Sr2ScInTe4 (P2/m) | mBEEF | volume of the conventional unit cell (8 atoms) 274.8 Å³
Sn₄Si₃C (Cm) | r2SCAN | volume of the conventional unit cell (16 atoms) 391.0 Å³ | volume per atom 24.44 Å³
BaAlGeH (P3m1) | PBEsol | volume of the conventional unit cell 82.60 Å³ | number of formula units Z 1
InAl₃PSb₃ (R3m) | CAM-B3LYP+SOC | volume of the conventional unit cell (hexagonal axes) 674.0 Å³ | number of formula units Z 3